Calculated properties

Formula; Space group; Case; Method; Remark; Result
Nd3Au3Bi4; I-43d, No. 220; (2 1 1) facet, Au-terminated, with Bi beneath, from the bulk band edges; r²SCAN+rVV10; 4f levels left out; surface ionisation energy 4.77 eV
ScPoI; Pmmn, No. 59; -; r²SCAN+rVV10; -; "hull distance 11 meV per atom; atomization energy per atom 3.95 eV atom⁻¹; theoretical density 6.06 g/cm3; SOC-corrected formation energy -1.175 eV atom⁻¹"
AgGa5Te8; C2, No. 5; -; r²SCAN+rVV10; -; C46 -0.1 GPa
KSbS2; C2/c; -; r²SCAN+rVV10; -; "C11 36.6 GPa; C12 18.7 GPa; C13 16.5 GPa; C22 21.5 GPa; C23 7.0 GPa; C33 70.7 GPa"
Cu2InGaTe4; I-42m, No. 121; (1 0 1) facet, Te-terminated, with Cu beneath, from the bulk band edges; r²SCAN+rVV10; -; CBM depth below vacuum 5.07 eV
Y3RhPt2ZnSn2; Amm2, No. 38; -; DFT-r2SCAN; -; enthalpy of formation -1.05 eV atom⁻¹
BaZn2As2; Fddd; at 300 K; r²SCAN+rVV10; -; "median MFP of heat-carrying phonons 14 nm; median velocity of the phonons responsible for heat conduction 1.9 km s⁻¹; median heat-carrier lifetime 6.6 ps"
rhombohedral KNbO3; R3m; +2.4% biaxial strain in the (11-20) plane; DFT-HSE06; -; theoretical direct gap Eg,dir 4.641 eV
ZrPtSe4; C2/m, No. 12; two-dimensional crystal, layer count 1; rVV10; -; cleavage energy Ecl 0.39 J m-2
AgSeO4; C2/c, No. 15; at T = 300 K; DFT-r2SCAN; -; "phonon frequency at 50% of cumulative κ_lat (grain size 100 nm) 47 cm^-1; phonon frequency at 90% of cumulative κ_lat (grain size 100 nm) 181 cm^-1"
Zr2SeS3; Pmn21, No. 31; hole transport; HSE06 + SOC; -; "highest power factor normalised by the relaxation time at 300 K 10 ×10¹⁰ W/(m K² s); highest power factor normalised by the relaxation time at 600 K 27 ×10¹⁰ W/(m K² s); highest power factor normalised by the relaxation time at 900 K 44 ×10¹⁰ W/(m K² s)"
Mg5AgGa2; Pbam, No. 55; -; DFT-r2SCAN; -; bulk elastic modulus 52 GPa